Computed values

Q: What does DFT (r2SCAN) give for intermetallic SrIn4Sn (space group P6/mmm, #191)?
A: The N(E_F) with SOC is 0.38 per eV per atom.

Q: What does DFT (r2SCAN) give for CaNiRuP2 (calcium nickel ruthenium phosphide) (space group I-4m2, #119)?
A: The volume is 15.0 A^3/atom.

Task: estimate the r2SCAN+rVV10 result for Si–Al–Ca–O–N glass (25.8 at.% Si, 9.9 at.% Al, 7.3 at.% Ca, 23.4 at.% O and 33.6 at.% N) (remark: a learned potential made the glass).
Answer: mass density (ρ) 2.95 g cm⁻³

Task: estimate the DFT (r2SCAN) result for Mo2Cr3B4 (space group P21/c).
Answer: mean Mo Bader volume 12.4 Å3, mean Cr Bader volume 8.7 Å3 and mean B Bader volume 8.7 Å3

Task: estimate the DFT (r2SCAN) result for SrCa2Y6O12 (strontium calcium yttrium oxide) (space group P-6, #174).
Answer: mean sound velocity (Debye average) 4.05 km s⁻¹, maximum sound velocity over all directions 7.60 km s⁻¹, speed of the slowest acoustic mode in its slowest direction 3.49 km s⁻¹, polycrystalline acoustic impedance 32.2 MRayl and Cahill–Watson–Pohl κ_L,min at T = 300 K 1.10 W/m·K

Task: estimate the r2SCAN+rVV10 result for Na2TlInSe4 (space group I-4).
Answer: energy above hull (E_hull) 37 meV atom⁻¹, cohesive energy 3.07 eV atom⁻¹, calculated density 4.70 g cm⁻³ and SOC-corrected formation energy -0.811 eV atom⁻¹

Task: estimate the r2SCAN+rVV10 result for tetragonal HfO2 (001) grown on cubic Ca2Ta2O7 (100).
Answer: shortest nearest-neighbor distance across the interface 1.99 Å and dipole-induced potential shift at the interface -1.13 eV

Q: What does mTASK give for C6H12N2S4 (space group P-1, #2) (remark: doubtful)?
A: The hole effective mass (harmonic mean over directions) is 2.969 m0.

Task: estimate the DFT (r2SCAN) result for Ba2PI(10-17) surface (space group R-3m, #166).
Answer: surface energy σ 0.35 J m-2

Task: estimate the DFT (PBEsol) result for ZnVF6 (zinc vanadium fluoride) (space group R-3m, #166) (remark: doubtful: the cell is unstable against strain in DFT).
Answer: elastic stiffness c11 -324.3 GPa, elastic stiffness c12 531.0 GPa, elastic stiffness c13 51.18 GPa, elastic stiffness c33 79.80 GPa and elastic stiffness c44 -70.09 GPa

Q: What does DFT (r2SCAN) give for intermetallic Ni2CuGa (space group P4/mmm, #123)?
A: The intensity reflection coefficient at 450 nm is 55 %, the intensity reflection coefficient at 550 nm is 58 %, the intensity reflection coefficient at 633 nm is 62 % and the intensity reflection coefficient at 650 nm is 63 %.

Q: What does DFT (r2SCAN) give for Be2Si2AsP3 (space group C2, #5)?
A: The EFG tensor eigenvalue V_zz for Be is 0.073 ×10²¹ V/m², the Be-site field-gradient asymmetry parameter is 0.23, the unsigned quadrupole coupling constant (QCC) of Be is 0.093 MHz, the highest nuclear quadrupole resonance frequency of beryllium is 0.047 MHz, the EFG tensor eigenvalue V_zz for Si is 0.20 ×10²¹ V/m² and the Si-site field-gradient asymmetry parameter is 0.63.

Q: What does r2SCAN+rVV10 give for C18H15FN2O2 (space group P-1, #2)?
A: The formation enthalpy is -0.15 eV atom⁻¹.

Q: What does DFT (r2SCAN) give for NaSiBO4 (space group P63, #173)?
A: The frequency ω of the strongest infrared-active mode is 967 1/cm, the integrated intensity of the strongest infrared absorption band is 1535 km/mol, the combined IR intensity of all vibrational modes is 5740 km/mol and the highest polar longitudinal optical phonon frequency is 1178 1/cm.

Task: estimate the r2SCAN+U result for PbFe2PaO8 (lead iron protactinium oxide) (space group I-4m2, #119).
Answer: ρλ along the worst axis 102 ×10⁻¹⁶ Ω m² and transport spin polarization P_t -33 %

Q: What does r2SCAN+rVV10 give for intermetallic Mg6PtGa2 (space group P-62m, #189)?
A: The DOS within ~0.4 eV of E_F is 0.330 states/eV per atom.